First-principles data

[r2SCAN+rVV10] HgTeI (C2/m, monoclinic): enthalpy of formation = -0.23 eV/atom
[r2SCAN+rVV10] La₂Te₃ (Pnma, orthorhombic): enthalpy of formation = -1.89 eV/atom [experimental value: La2Te3 (I-43d): formation enthalpy -724 kJ/mol (298 K)]
[r2SCAN+rVV10] Ga₂Se₃ (I4₁md, tetragonal): enthalpy of formation = -0.67 eV/atom [experimental value: Ga2Se3 (phase not stated): formation enthalpy -406 kJ/mol]
[HSE06] Mg3BN3 (P63/mmc): enthalpy of formation = -0.90 eV/atom
[mBEEF] TaSi6C7 (R3m) (remark: doubtful: it includes the strain energy of another functional's geometry): enthalpy of formation = -0.21 eV/atom
[r2SCAN-L] Cu₂BeGeSe₄ (Ama2, orthorhombic) (remark: doubtful: it includes the strain energy of another functional's geometry): enthalpy of formation = -0.33 eV/atom
[PET-OMat-S (machine-learned potential)] Hg₂Zn₂MgTe₅ (Cm, monoclinic): enthalpy of formation = -0.42 eV/atom
[r2SCAN+U] BaNi2HfO6 (Cm): enthalpy of formation = -2.32 eV/atom
[r2SCAN+rVV10] PdBa₆S₅ (C2/m, monoclinic): enthalpy of formation = -2.09 eV/atom
[HSE06] In2F3 (C2/m) (remark: doubtful: it includes the strain energy of another functional's geometry): enthalpy of formation = -2.10 eV/atom
[r²SCAN] AgCu₃ (P6̄m2, hexagonal): enthalpy of formation = 0.12 eV/atom
[r²SCAN] Ba2HfO2S2 (I4/mmm): enthalpy of formation = -2.93 eV/atom
[HSE06+D3(BJ)] Pd₃Te₃Se (Cm, monoclinic) (remark: doubtful: it includes the strain energy of another functional's geometry): enthalpy of formation = -0.38 eV/atom
[PBEsol] TaCl4 (C2/m): enthalpy of formation = -1.39 eV/atom [experimental value: formation enthalpy -705 kJ/mol, or -1.461 eV/atom (monoclinic, 298 K)]
[LDA] SnGeTe₄ (I4̄, tetragonal): enthalpy of formation = 0.01 eV/atom
[HSE06] SnZnK₂SeTe₃ (Cm, monoclinic): enthalpy of formation = -0.73 eV/atom